DFT results

At the r2SCAN+rVV10 level, Fm-3m VH2(110) on P21/c La2SiO5(010) shows a d_min (film–substrate) of 2.02 Å and an interface dipole (ID) of 1.60 eV.

According to r²SCAN, Hf₆C₅N (C2/m) has a magnetic moment per atom of 0.00 μB per atom.

According to r²SCAN, ScAm(BO3)2 (R-3) has an electron effective mass m_n* (density of states) of 4.7 m_0, a CB effective density of states at 300 K of 2.6e+20 cm⁻³, a separation between the lowest conduction band and the next one of the same spin of 2.64 eV, an absolute energy difference between the majority- and minority-spin conduction band edges of 2.40 eV, an effective hole mass of 7.2 m_0 and a m_dh* of 5.0 m_0.

At the r²SCAN level, CoPd₂Cu intermetallic (R3̄m) shows a L* value of 85, a CIE 1976 a* coordinate of -1, a b* value of 2 and a CIELAB chroma of 2.

According to r²SCAN, Rh₂CaB₂N (I4/mmm) has an imaginary part of the dielectric constant due to interband transitions at 3 eV of 11 and an imaginary part of the dielectric constant due to interband transitions at 5 eV of 5.7.

At the r2SCAN+rVV10 level, AuSn₄(010) on a Ba₂ZrO₄(001) substrate shows a d_min (film–substrate) of 2.14 Å and an interface dipole (ID) of 2.51 eV.

According to r2SCAN+U, FeOF (iron(III) oxyfluoride) (Pnma) has a modulus of elasticity in shear of 38.6 GPa, a modulus of elasticity in tension of 103 GPa, a Poisson's ratio (μ) of 0.33, a density ρ of 4.18 g/cm^3, a bulk modulus −V(∂P/∂V) of 99.5 GPa and an A^U of 1.5. Experiment gives FeOF (rutile, P42/mnm) a density of 4.53 g/cm³ (directly observed density).

According to G0W0 with the Bethe-Salpeter equation (from r2SCAN), Al₂SrAs₂O₇ (R32) has a calculated E_g^opt (G0W0+BSE) of 5.80 eV, a lowest zero-momentum exciton energy E_X (G0W0/BSE) of 5.86 eV and a calculated binding energy of the exciton associated with the optical gap of 1.34 eV.